DFT results

compound, symmetry, method, color coordinate L*, colour parameter a*, yellowness (b*), colour coordinate C* (CIELAB)
YZrNbN3, P21/m, r2SCAN, 64, 1, 1, 1
Rb5CeO4, Cmmm, r2SCAN+rVV10, 28, -1, -14, 14
Ta3MoCr8, P3m1, r2SCAN, 83, 0.00, -2, 2
CaCu2Ge, P63/mmc, r2SCAN, 76, 5, 11, 12
YRh2In, Fm-3m, r2SCAN, 74, -7, 2, 7
CaLaAu2, Amm2, r2SCAN, 78, 4, 17, 17
Sr3Rh4Ga2, C2/m, r2SCAN, 76, 1, -2, 2
Ag8In2Ga3, P2/m, r2SCAN, 90, 0.00, 1, 1
Ag3Zn7Ga, P3m1, r2SCAN, 92, 0.00, -1, 1
Ba2NdIrO6, Fm-3m, r2SCAN, 49, 0.00, -13, 13
BaZn2GaP, I4mm, r2SCAN, 76, -3, 1, 3
Mn5Al, Cmmm, r2SCAN, 77, 1, 3, 3